compound; symmetry; theory; remark; result
Mg2Cd3ZnSe6; C222; MGGAC; -; calculated band gap 2.58 eV
ScHfRu2; P4/mmm; r²SCAN; -; "electrons per atom (filled shells, Sc 3d) 1.8; band centre from the Fermi level (filled shells, Sc 3d) -1.91 eV; electrons per atom (filled shells, Hf 5d) 2.9; band centre from the Fermi level (filled shells, Hf 5d) -2.31 eV; electrons per atom (filled shells, Ru 4d) 7.5; band centre from the Fermi level (filled shells, Ru 4d) -1.96 eV"
Y2AgZn5; Cmcm; r²SCAN; -; "absorption of a small sphere in water (400 to 700 nm) 26 μm²/μm³; absorption of a small sphere in water (700 to 1350 nm) 3.6 μm²/μm³"
WP3O9; Cc; r2SCAN+U; -; "mean phonon frequency (W) 159 cm-1; mean phonon frequency (P) 651 cm-1; mean phonon frequency (O) 533 cm-1"
HoAuAl; Pnma; r²SCAN; -; "root mean square Fermi speed 0.44 ×10⁶ m/s; coupling weighted logarithmic mean phonon energy 12 meV; coupling weighted root mean square phonon energy 16 meV; lambda times mean square phonon energy 140 meV²; phonon energy below which half of lambda lies 10 meV; highest phonon energy 38 meV"
Ti2Fe2CoRhAl2; P-4m2; r²SCAN; -; "mean Bader charge (Ti) 1.41 e; mean Bader charge (Fe) -1.20 e; mean Bader charge (Co) -1.73 e; mean Bader charge (Rh) -2.31 e; mean Bader charge (Al) 1.81 e"
TlBSe3; Cc; r²SCAN; -; "bulk over shear modulus 2.16; longitudinal sound speed 2.41 km/s; transverse sound speed 1.29 km/s; mean sound speed 1.44 km/s; Debye temperature 146 K; minimum lattice thermal conductivity 0.32 W/(m K)"
La2MgCoSb; P4/mmm; r2SCAN+rVV10; -; "wavelength (dip in reflectance) 660 nm; reflectance (dip in reflectance) 39 %"
SrTi8S16; P-3m1; r2SCAN+rVV10; -; "interband ε2 (0.5 eV) 0.32; interband ε2 (0.75 eV) 0.49; interband ε2 (1 eV) 6.6; interband ε2 (1.25 eV) 6.5; interband ε2 (1.5 eV) 6.7; interband ε2 (2 eV) 9.9"
Sc2InYN4; Cmmm; PET-OMat-S (machine-learned potential); -; lowest optical phonon at the zone centre (negative if imaginary) 112.7 cm⁻¹
ScNi2B2; I4/mmm; r²SCAN; -; magnon bandwidth 170 meV
WRh; Pmma; r²SCAN; metallic, and in good metals electrons carry most of the heat; "electronic thermal conductivity by Wiedemann Franz at 300 K 56 W/(m K); bulk over shear modulus 2.05; longitudinal sound speed 5.64 km/s; transverse sound speed 3.06 km/s; mean sound speed 3.42 km/s; Debye temperature 416 K; minimum lattice thermal conductivity 1.1 W/(m K)"